* CuInGe₂P₄ (P-3m1): r2SCAN+rVV10 total magnetic moment per formula unit 0.00 μB
* RbInCuN₂ (P-4m2): DFT (LDA) (remark: another spin order may be lower) total magnetic moment per formula unit 0.89 μB
* LaCdAlO₄ (I4mm): DFT (r2SCAN) total magnetic moment per formula unit 0.00 μB
* CuAuTa₂Se₅ (C2/m): r2SCAN+rVV10 total magnetic moment per formula unit 0.00 μB
* PtMnSb (I-4m2): PBE+SOC (remark: not the ground state) total magnetic moment per formula unit 0.00 μB
* Cs₇InAs₈S₁₆ (P1): r2SCAN+rVV10 total magnetic moment per formula unit 0.00 μB
* CeYAl₂O₆ (Imm2): r2SCAN+U total magnetic moment per formula unit 1.0 μB
* Rb3Mn2F7 (I4/mmm): r2SCAN+U total magnetic moment per formula unit 0.00 μB
* Co₃Ge (Pm-3m): r2SCAN+SOC total magnetic moment per formula unit 4.80 μB
* Li₂HfI₆ (R-3): r2SCAN+D4 total magnetic moment per formula unit 0.00 μB
* Cs2PuO4 (I4/mmm): DFT (r2SCAN) total magnetic moment per formula unit 0.00 μB
* FeNiPt₈ (P2/m): DFT (r2SCAN) (remark: another spin order may be lower) total magnetic moment per formula unit 5.93 μB
* Hg₂IBr₃ (R-3): r2SCAN+rVV10 total magnetic moment per formula unit 0.00 μB
* ZnBe₇O₈ (C2): DFT (r2SCAN) total magnetic moment per formula unit 0.00 μB
* InGe2 (P-3): DFT (r2SCAN) total magnetic moment per formula unit 0.00 μB
* 1T-FeCl2 (P-3m1): vdW-DF (remark: other calculations of this phase find no net moment) total magnetic moment per formula unit 4.00 μB